We ran r2SCAN+rVV10 on BaSrSnBr6 in P42nm and found that its volume is 39.7 Å³ per atom.